{"compound": "tetragonal Cd2SnSiBi4", "space_group": "No. 82", "method": "DFT-HSE06", "unit cell volume [Å³]": 572.3, "number of formula units Z": 2}